With HSE06, we obtain for Ag3ClI2 [Imm2, #44] a calculated smallest direct gap of 2.397 eV.
With MS1, we obtain for the K_{Sr} defect in SrPd4In [F-43m, #216] (doped with 25% potassium) (remark: doubtful) a density of states within about 0.4 eV of the Fermi level of 0.462 states/eV per atom.
With r²SCAN, we obtain for MgAg3Al2 [P4/mmm, #123] a width of hyperbolic range of 0.00 eV and a mean interband ε2 from 800 to 2500 nm of 32.
Calculations on Ca3Al2S5Se [R3] with r²SCAN yield a calculated smallest direct gap of 2.572 eV.
With the RPA on formation and cohesion (on r²SCAN's orbitals), we obtain for HgP [R-3m, #166] a formation energy by the RPA of -0.01 eV per atom and a cohesive energy by the RPA of 1.89 eV per atom.
With r²SCAN, we obtain for NiPtPdCu [F-43m, #216] a density of states within about 0.2 eV of the Fermi level of 0.852 states/eV per atom, a mean Fermi velocity of 2.674 10⁵ m/s, a spin polarisation near the Fermi level of -74.51 % and a largest spin moment on one atom of 1.039 μB.
With r²SCAN, we obtain for Y3Zn8Ga3 [Immm, #71] an elastic constant (C11) of 165 GPa, an elastic constant (C12) of 56.1 GPa, an elastic constant (C13) of 35.4 GPa, an elastic constant (C22) of 129 GPa, an elastic constant (C23) of 56.6 GPa and an elastic constant (C33) of 166 GPa.
Calculations on the (10-11) surface of AuBi3 [R-3m, #166] with r²SCAN+rVV10 yield a work function of 4.12 eV.
Calculations on the Li_{i} defect in smithsonite (ZnCO3) [R-3c, #167] with r²SCAN with HSE06 band edges (remark: further charges may be stable) yield a zero phonon line (hole capture at charge 0) of 4.48 eV, a relaxation energy (hole capture at charge 0) of 2.16 eV, a mean phonon energy (hole capture at charge 0) of 93 meV, a lower bound on the Huang Rhys factor (hole capture at charge 0) of 23.1, a classical barrier to nonradiative capture (hole capture at charge 0) of 0.63 eV and an emission peak if radiative (hole capture at charge 0) of 2.33 eV.
With r²SCAN+rVV10, we obtain for C14H24N2O16S2 [P-1, #2] an electron density of states mass of 15 m_e, an effective density of conduction states at 300 K of 1.5e+21 per cm³, a distance to the next conduction band of 0.11 eV, a hole mass of 18 m_e, a hole density of states mass of 9.7 m_e and an effective density of valence states at 300 K of 7.6e+20 per cm³.
Calculations on In4Sb3Se [I-42m, #121] with r²SCAN+rVV10 yield a states at Fermi level with spin-orbit coupling of 0.26 per eV per atom.
Calculations on CsPtWO6 [Imma, #74] with r²SCAN yield a field gradient Vzz (Cs) of -0.77 ×10²¹ V/m², a field gradient's asymmetry (Cs) of 0.85, a quadrupole coupling size (Cs) of 0.064 MHz, a highest NQR line (Cs) of 0.013 MHz, a field gradient Vzz (W) of 16.7 ×10²¹ V/m² and a field gradient's asymmetry (W) of 0.82.